DFT results

With r²SCAN+rVV10 with HSE06 band edges, we obtain for interstitial Al in AlAuTe2 (Ibam, no. 72) (Δμ at the growth limit of lowest defect ΔHf) (remark: further charges may be stable) a defect formation energy at the valence band maximum (q = +3) of 1.11 eV, a defect formation energy at the valence band maximum (q = +2) of 1.22 eV, a defect formation energy at the valence band maximum (q = +1) of 1.74 eV and a defect formation energy at the valence band maximum (q = 0) of 3.10 eV.

Calculations on a F substitutional on S in BiCu2LaO2S2 (P4mm, no. 99) (1b (0.5 0.5 0.83), allowed μi giving the lowest defect E_form) with r²SCAN with HSE06 band edges yield a defect formation energy at the valence band maximum (q = +1) of 0.59 eV, a defect formation energy at the valence band maximum (q = 0) of 2.01 eV and a defect formation energy at the valence band maximum (q = -1) of 3.80 eV.

Calculations on a Te-on-Se antisite in CdMgSeTe (R3m, no. 160) (Δμ at the growth limit of lowest defect ΔHf) with r²SCAN+rVV10 with HSE06 band edges (remark: Its formation energy is below zero at every Fermi level, so either the crystal takes up this defect in bulk, or a competing phase that would limit it isn't listed) yield a defect formation energy at the valence band maximum (q = 0) of -0.35 eV.

Calculations on interstitial Tb in alpha-S3Tb2 (Δμ at the growth limit of lowest defect ΔHf) with r²SCAN with HSE06 band edges (remark: further charges may be stable) yield a defect formation energy at the valence band maximum (q = +3) of -0.92 eV, a defect formation energy at the valence band maximum (q = +2) of 0.23 eV, a defect formation energy at the valence band maximum (q = +1) of 1.47 eV and a defect formation energy at the valence band maximum (q = 0) of 2.77 eV.

With r²SCAN with HSE06 band edges, we obtain for a Pr substitutional on La in cubic La2O3 (Ia-3, no. 206) (position 24d, fractional coordinates 0.28, 0, 0.25, growth limit with the lowest E_form for this defect) (remark: further charges may be stable) a defect formation energy at the valence band maximum (q = 0) of -0.01 eV and a defect formation energy at the valence band maximum (q = -1) of 4.63 eV.

With r²SCAN with HSE06 band edges, we obtain for the Sr vacancy in Ga2O6Sr3 (I4/mmm, no. 139) (4e (0, 0, 0.18), under optimal growth conditions for forming this defect) (remark: further charges may be stable) a defect formation energy at the valence band maximum (q = -1) of 4.43 eV and a defect formation energy at the valence band maximum (q = -2) of 5.26 eV.

Calculations on a F substitutional on O in In2MoO10Te2 (P2_1/c, no. 14) (4e (0.08, 0.05, 0.33), under optimal growth conditions for forming this defect) with r²SCAN+rVV10 with HSE06 band edges yield a defect formation energy at the valence band maximum (q = +1) of -1.64 eV, a defect formation energy at the valence band maximum (q = 0) of 1.46 eV and a defect formation energy at the valence band maximum (q = -1) of 5.30 eV.

With r²SCAN with HSE06 band edges, we obtain for Tb on Te's site in Ta2O3(TeO3)2 (P21/c) (site 4e at 0.46 0.06 0.83, in the growth that favours it most) a defect formation energy at the valence band maximum (q = 0) of 3.02 eV and a defect formation energy at the valence band maximum (q = -1) of 4.32 eV.

With r²SCAN+rVV10 with HSE06 band edges, we obtain for the Te vacancy in Ga2Te5 (Cmc2_1, no. 36) (4a site at x = 0, y = 0.14, z = 0.57, growth conditions giving the lowest defect formation energy) (remark: further charges may be stable) a defect formation energy at the valence band maximum (q = +2) of 1.17 eV, a defect formation energy at the valence band maximum (q = 0) of 1.14 eV, a defect formation energy at the valence band maximum (q = -1) of 2.26 eV and a defect formation energy at the valence band maximum (q = -2) of 3.20 eV.

Calculations on interstitial Al in chalcopyrite AgAlS2 (Δμ at the growth limit of lowest defect ΔHf) with r²SCAN with HSE06 band edges yield a defect formation energy at the valence band maximum (q = +2) of 0.74 eV, a defect formation energy at the valence band maximum (q = +1) of 2.29 eV, a defect formation energy at the valence band maximum (q = 0) of 4.80 eV, a defect formation energy at the valence band maximum (q = -1) of 7.35 eV and a defect formation energy at the valence band maximum (q = -2) of 11.23 eV.

With r²SCAN with HSE06 band edges, we obtain for a Li substitutional on Zn in Al10O16Zn (R3m, no. 160) (Δμ at the growth limit of lowest defect ΔHf) (remark: further charges may be stable) a defect formation energy at the valence band maximum (q = +1) of 2.25 eV, a defect formation energy at the valence band maximum (q = 0) of 1.79 eV and a defect formation energy at the valence band maximum (q = -1) of 3.21 eV.

With r²SCAN+rVV10 with HSE06 band edges, we obtain for an As-on-Cu antisite in AsCuO4 (C2/m, no. 12) (in equilibrium with the host's decomposition products) (remark: further charges may be stable) a defect formation energy at the valence band maximum (q = +2) of -0.86 eV, a defect formation energy at the valence band maximum (q = +1) of 0.42 eV and a defect formation energy at the valence band maximum (q = 0) of 1.94 eV.